Calculated properties

Within r2SCAN+rVV10, CsTe$_4$ (#14) is found to have a total magnetic moment per formula unit of 0.00 μB.
AuPt$_2$U$_2$Si (#63) was studied in PBE, where its total magnetic moment per formula unit equals 4.15 μB.
Within r²SCAN, OsEu$_6$O$_{12}$ (#148) is found to have a total magnetic moment per formula unit of 38.0 μB.
CoF$_4$ (#14) was studied in r2SCAN+U (remark: the magnetic order is undecided), where its total magnetic moment per formula unit equals 3.0 μB.
Within r²SCAN, GdAuF6 (R-3) (remark: doubtful: it relaxed to a cell whose proportions differ from the given one's by over 8%; another spin order may be lower) is found to have a total magnetic moment per formula unit of 5.00 μB.
Within LDA, NiPtCoFe$_3$ (#99) (remark: another spin order may be lower) is found to have a total magnetic moment per formula unit of 11.03 μB.
Within HSE06+D3, Au$_2$LiKO$_4$ (#47) is found to have a total magnetic moment per formula unit of 0.00 μB.
PtNi$_4$Pd$_4$ (#139) was studied in r²SCAN, where its total magnetic moment per formula unit equals 5.33 μB.
PdSbI (#198) was studied in r²SCAN, where its total magnetic moment per formula unit equals 0.00 μB.
Within PBE, CdKF$_3$ (#204) is found to have a total magnetic moment per formula unit of 0.00 μB.
ScCoH3 (Cmcm) was studied in r²SCAN, where its total magnetic moment per formula unit equals 0.00 μB.
Within r²SCAN, FeDyC (#131) (remark: 4f moments left out) is found to have a total magnetic moment per formula unit of 0.00 μB.
Co2Pt2NiAl (C2/m) was studied in PBEsol (remark: another spin order may be lower), where its total magnetic moment per formula unit equals 3.68 μB.
Al$_2$InCr (#139) was studied in PBEsol, where its total magnetic moment per formula unit equals 0.00 μB.
ZnLiSb (#186) was studied in HSE06+D3, where its total magnetic moment per formula unit equals 0.00 μB.
SbOCl$_4$ (#1) was studied in r2SCAN+D3, where its total magnetic moment per formula unit equals 0.00 μB.
Within r2SCAN+rVV10, Au$_3$F$_8$ (#14) (remark: the magnetic order is undecided) is found to have a total magnetic moment per formula unit of 1.00 μB.
Within r²SCAN, Pd$_6$FeTi (#123) is found to have a total magnetic moment per formula unit of 4.61 μB.
Within r2SCAN+rVV10, LaCrO3 (R-3c) is found to have a total magnetic moment per formula unit of 0.00 μB.
Y$_3$CaH$_6$ (#166) was studied in r²SCAN, where its total magnetic moment per formula unit equals 0.00 μB.
RhMg$_3$ (#123) was studied in r²SCAN, where its total magnetic moment per formula unit equals 0.00 μB.
Within r2SCAN+rVV10, PtO$_7$N$_2$ (#149) is found to have a total magnetic moment per formula unit of 0.00 μB.
Within r²SCAN, MnNa$_3$PO (#129) is found to have a total magnetic moment per formula unit of 0.00 μB.
BiAlNaSb$_3$ (#62) was studied in r2SCAN+rVV10, where its total magnetic moment per formula unit equals 0.00 μB.
Within PBE, B2 RhLu is found to have a total magnetic moment per formula unit of 0.00 μB.
Within r2SCAN+rVV10, InRhSb$_2$ (#15) is found to have a total magnetic moment per formula unit of 0.00 μB.
Within r2SCAN+rVV10, Ti$_3$Hf$_4$Cs$_2$C$_{14}$Te$_6$Se$_6$ (#143) is found to have a total magnetic moment per formula unit of 0.00 μB.
Within HSE06, MnO (Pca21) is found to have a total magnetic moment per formula unit of 0.00 μB.
SnFe$_7$ (#139) was studied in LDA (remark: another spin order may be lower), where its total magnetic moment per formula unit equals 14.08 μB.
Al$_2$Sc$_4$Y (#166) was studied in r²SCAN, where its total magnetic moment per formula unit equals 0.00 μB.
Within r2SCAN+D4, TaHg$_2$OF$_5$ (#1) is found to have a total magnetic moment per formula unit of 0.00 μB.
Within r²SCAN, V$_2$SnO$_7$ (#205) is found to have a total magnetic moment per formula unit of 0.00 μB.